tetragonal Au2 Hf1 (I4/mmm) by r²SCAN → unit-cell volume 110.1 Å³, number of formula units Z 2, volume per atom 18.35 Å³
hexagonal Be2 I1 Zr2 (P6$_3$/mmc) by r²SCAN → cell volume V 180.7 Å³, number of formula units Z 2, volume per atom 18.07 Å³